CuNb2Se6 [C2/m]; r2SCAN+rVV10; volume of the conventional unit cell (18 atoms): 398.3 Å³; volume per atom: 22.13 Å³
C5H7N3O2 [P2_1/c]; r2SCAN+rVV10; volume of the conventional unit cell (Z = 4): 614.0 Å³
VNi2S6 [C2/m]; r2SCAN+rVV10; volume of the conventional unit cell: 313.4 Å³; number of atoms in the cell: 18
La2Rh2PdSi3 [Amm2]; PET-MAD-S 1.6 (machine-learned potential); volume of the conventional unit cell (16 atoms): 305.0 Å³; volume per atom: 19.06 Å³
BaSrCa2Si2 [Pmn2_1]; DFT-r2SCAN; volume of the conventional unit cell: 380.5 Å³; number of formula units Z: 2
CrB-type HfAl [Cmcm]; DFT-r2SCAN; volume of the conventional unit cell: 150.2 Å³; number of atoms in the cell: 8
Li3GaAl2O6 [C2/m]; DFT-PBEsol; volume of the conventional unit cell (24 atoms): 199.8 Å³
Sc2OsAu [P4/mmm]; DFT-PBEsol; volume of the conventional unit cell: 69.80 Å³; number of atoms in the cell: 4
In2Ga2SbP3 [R3m]; DFT-PBE; volume of the conventional unit cell (hexagonal axes): 620.9 Å³; number of atoms in the cell: 24
AcPt2Ge [Cmcm]; DFT-r2SCAN; volume of the conventional unit cell (Z = 4): 349.8 Å³; volume per atom: 21.86 Å³
Cu4P3S4 [P-1]; DFT-PBEsol; volume of the conventional unit cell (22 atoms): 388.9 Å³
Y3RhTe [P2_1/m]; r2SCAN+rVV10; volume of the conventional unit cell: 287.1 Å³; number of formula units Z: 2
La3Pd3Se4 [I-43d]; DFT-r2SCAN; volume of the conventional unit cell (40 atoms): 910.0 Å³
B2AsSb [P-4m2]; DFT-PBEsol; volume of the conventional unit cell: 62.89 Å³; number of formula units Z: 1
Cs2SnSb2 [Ibam]; PET-OMAD-S (machine-learned potential); volume of the conventional unit cell (20 atoms): 912.0 Å³; volume per atom: 45.60 Å³
TaWSe4 [P3m1]; r2SCAN+D4; volume of the conventional unit cell: 130.1 Å³; number of atoms in the cell: 6